{"compound": "K2 Te2", "space_group": "P-62m", "method": "r²SCAN+rVV10 and r²SCAN", "remark": "signs depend on the cell's orientation", "piezoelectric constant d11 [pC/N]": -1.4}
{"compound": "Ta6 Zn7", "space_group": "R-3m", "method": "r2SCAN", "average Ta vibrational frequency ωav [1/cm]": 129, "average Zn vibrational frequency ωav [1/cm]": 185}
{"compound": "Br6 K4 V1", "space_group": "R-3c", "method": "HSE06", "largest magnitude of the magnetisation integrated over one V-centred atomic sphere [Bohr magnetons]": 2.61}
{"compound": "Be4 Ni1 O5", "space_group": "Pmn2_1", "method": "r²SCAN+U", "formation energy from the elements [eV atom⁻¹]": -2.64}
{"compound": "monoclinic KHoW2O8", "method": "r2SCAN", "remark": "4f levels left out", "energy above hull (E_hull) [meV atom⁻¹]": 0.0, "ρ_calc [g/cm^3]": 7.43, "SOC-corrected formation energy [eV atom⁻¹]": -2.771}
{"compound": "Fe1 Ni1 Pd1", "space_group": "I4mm", "method": "r2SCAN", "Fe 3d electron count per atom (filled states)": 6.6, "occupied Fe 3d band center relative to the Fermi level [eV]": -3.31, "Ni 3d electron count per atom (filled states)": 8.8, "occupied Ni 3d band center relative to the Fermi level [eV]": -2.14, "Pd 4d electron count per atom (filled states)": 9.3, "occupied Pd 4d band center relative to the Fermi level [eV]": -3.36}
{"compound": "Cs2IrOCl5", "space_group": "Cmcm", "system": "(021) surface", "method": "r2SCAN", "γ_surf [J/m^2]": 0.09}
{"compound": "ordered In0.25Al0.75P", "space_group": "P-4m2", "method": "HSE06", "computed direct gap Eg,dir [eV]": 2.285}
{"compound": "Cu2 Ni5 Ta1", "space_group": "I4/mmm", "method": "r2SCAN", "formation energy from the elements [eV atom⁻¹]": -0.15}
{"compound": "HfRh2IrB", "space_group": "P4/mmm", "method": "r2SCAN", "small-sphere absorption in water over the 400–700 nm range [μm²/μm³]": 7.0, "small-sphere absorption in water over the 700–1350 nm range [μm²/μm³]": 4.2}
{"compound": "Co4 Ga1 Y4", "space_group": "C2/m", "method": "r2SCAN", "G-modulus [GPa]": 27.9, "Young's modulus E [GPa]": 75.0, "Poisson's ratio": 0.34, "ρ_calc [g/cm^3]": 6.21, "bulk modulus [GPa]": 77.9, "universal elastic anisotropy index": 0.36}
{"compound": "C1 Nb2 Zr1", "space_group": "Cmmm", "method": "PET-OMat-S (machine-learned potential)", "remark": "doubtful: the cell is unstable against strain in DFT", "modulus of rigidity (Hill average) [GPa]": 48.85, "Young's modulus (Voigt–Reuss–Hill average) [GPa]": 133.5, "νH": 0.366, "polycrystalline P-wave velocity [km/s]": 5.648, "transverse sound velocity vt of the polycrystalline aggregate [km/s]": 2.594, "Debye temperature derived from elastic moduli [K]": 341.6}
{"compound": "Al2 Sb2 Sr1", "space_group": "R-3m", "system": "at a temperature of 600 K", "method": "r²SCAN+rVV10", "force from third-order IFCs as % of that from second-order IFCs at classical thermal displacements": 28, "percentage share of four-phonon interactions in the scattering of heat-conducting phonons": 22, "off-diagonal contribution to lattice thermal conductivity in percent": 3}
{"compound": "As3 B1 Ga2", "space_group": "Imm2", "system": "cell parameters taken from Ga2BP3", "method": "PET-MAD-S 1.6 (machine-learned potential)", "minimum optical phonon frequency ω_min at the Γ point (imaginary modes negative) [1/cm]": 82.70}
{"compound": "a-ZrO2", "system": "Ge at the Zr position (Ge(Zr))", "method": "HSE06", "remark": "this method missed its lab check; a learned potential made the glass; only 3 of 6 sites gave a value", "1σ site-to-site variation in the vertical trap level above EV, charge state change +1 to 0 [eV]": 0.02}
{"compound": "La1 Pt3 Sb1", "space_group": "I4mm", "method": "r2SCAN", "main component Vzz of the EFG tensor at La [×10²¹ V/m²]": 5.42, "η of the EFG at La": 0.00, "modulus of the lanthanum nuclear quadrupole coupling e²Qq/h [MHz]": 27.0, "maximum lanthanum nuclear quadrupole resonance (NQR) frequency [MHz]": 5.79, "main component Vzz of the EFG tensor at Sb [×10²¹ V/m²]": -4.70, "η of the EFG at Sb": 0.00}